{"compound": "Fe3In2", "space_group": "R-3m", "method": "r2SCAN", "unit cell volume (hexagonal axes) [Å³]": 489.6, "number of atoms in the cell": 30}
{"compound": "HfZr2FeRh2Al3", "space_group": "Amm2", "method": "r2SCAN", "unit cell volume (18 atoms) [Å³]": 301.0}
{"compound": "Zn2SbTaAs4", "space_group": "Pmm2", "method": "r2SCAN", "cell volume V [Å³]": 202.0, "number of formula units Z": 1}
{"compound": "(NO2)8Cu(PF6)7F6", "space_group": "Cmmm", "method": "HSE06+D3", "volume of the unit cell [Å³]": 2000, "number of atoms in the cell": 160, "volume per atom [Å³]": 12.50}
{"compound": "CoTi2P2Cl2", "space_group": "Cm", "method": "PBE", "unit cell volume [Å³]": 263.4, "number of formula units Z": 2}
{"compound": "bismuth selenoiodide (BiSeI)", "space_group": "Pnma", "method": "MS2", "volume of the unit cell [Å³]": 405.9, "number of formula units Z": 4, "volume per atom [Å³]": 33.82}
{"compound": "calcium cobalt rhodium germanide (CaCoRhGe2)", "space_group": "I-4m2", "method": "r2SCAN", "unit cell volume (10 atoms) [Å³]": 170.0}
{"compound": "TcOCl2", "space_group": "Immm", "method": "r2SCAN+rVV10", "unit-cell volume (8 atoms) [Å³]": 148.5}
{"compound": "CoHBO3", "space_group": "P-1", "method": "r2SCAN", "unit cell volume (12 atoms) [Å³]": 108.6, "volume per atom [Å³]": 9.050}
{"compound": "magnesium titanium oxide (Mg3TiO5)", "space_group": "R-3m", "method": "r2SCAN", "conventional cell volume (hexagonal axes, 216 atoms) [Å³]": 2220}
{"compound": "palladium lead fluoride (PdPbF6)", "space_group": "R-3", "method": "optB88-vdW", "unit-cell volume (hexagonal axes) [Å³]": 370.4, "number of atoms in the cell": 24}
{"compound": "yttrium iron silicide (Y24FeSi7)", "space_group": "Pm", "method": "r2SCAN", "cell volume [Å³]": 897.0, "number of atoms in the cell": 32}
{"compound": "ordered In0.5Ga0.5S", "space_group": "P-3m1", "method": "r2SCAN+rVV10", "cell volume (8 atoms) [Å³]": 191.2}
{"compound": "strontium calcium bismuth selenide (Sr2Ca2Bi2Se)", "space_group": "I4/mmm", "method": "WC", "unit-cell volume [Å³]": 486.0, "number of atoms in the cell": 14}
{"compound": "rock-salt mercury selenide", "method": "PET-OMat-S (machine-learned potential)", "conventional cell volume [Å³]": 196.2, "number of atoms in the cell": 8}
{"compound": "aluminum arsenate (AlAsO4)", "space_group": "F-43m", "method": "HSE06", "volume of the conventional unit cell [Å³]": 475.3, "number of atoms in the cell": 24, "volume per atom [Å³]": 19.80}